Computed values

CsNaY3(O2)F9 in Ama2 | r²SCAN+rVV10 | net moment per formula unit 0.00 μB
La3Ge2Si2 in C2/m | DFT-r2SCAN | net moment per formula unit 0.00 μB
monoclinic Sr23CuHf4O32 in Cm | r²SCAN0 (remark: the magnetic order is undecided) | net moment per formula unit 1.00 μB
K23Bi9O24 in Cm | r²SCAN+rVV10 | net moment per formula unit 0.00 μB
tetragonal GaSbO4 in I41md | HSEsol | net moment per formula unit 0.00 μB
tetragonal Mn4NiIn5 in P4/mmm | DFT (LDA) (remark: another spin order may be lower) | net moment per formula unit 12.82 μB
orthorhombic TaMo2GaB4 in Pmmm | DFT-r2SCAN | net moment per formula unit 0.00 μB
orthorhombic Ga2N in P21212 | DFT-r2SCAN | net moment per formula unit 0.00 μB
B6O in R-3m | r²SCAN+rVV10 | net moment per formula unit 0.00 μB
tetragonal UPd2Sn in I4/mmm | DFT-r2SCAN | net moment per formula unit 0.00 μB
Lu2(CN2)Br4 in C2/m | r²SCAN+D4 | net moment per formula unit 0.00 μB
orthorhombic ThNi2Si in Pmma | DFT-r2SCAN | net moment per formula unit 0.00 μB
rhombohedral Pr2TiAlO6 in R-3 | LAK (remark: another spin order may be lower) | net moment per formula unit 5.0 μB
Mn11IrSe12 in C2/m | r²SCANh | net moment per formula unit 4.00 μB
orthorhombic Hg2BeTe3 in Imm2 | r²SCAN+rVV10 | net moment per formula unit 0.00 μB
monoclinic NaMgBO3 in C2/m | r²SCAN+rVV10 | net moment per formula unit 0.00 μB
tetragonal TlLiNiF4 in I4mm | DFT-PBEsol (remark: another spin order may be lower) | net moment per formula unit 2.00 μB
tetragonal RhCoAl2 in P4/mmm | vdW-DF-cx | net moment per formula unit 0.03 μB
orthorhombic Y3Au2Ga9 in Immm | DFT-r2SCAN | net moment per formula unit 0.00 μB
tetragonal VZn8 in I4/mmm | vdW-DF2 (remark: other calculations of this phase find no net moment) | net moment per formula unit 1.46 μB
rhombohedral InIrS3 in R-3 | r²SCAN+rVV10 | net moment per formula unit 0.00 μB
tetragonal RbNaCuBr4 in I-4m2 | DFT-PBEsol (remark: doubtful) | net moment per formula unit 0.45 μB
monoclinic NiCl6F2 in C2/m | r²SCAN+U+rVV10 | net moment per formula unit 1.83 μB
1T-VSe2 | rVV10 | net moment per formula unit 0.79 μB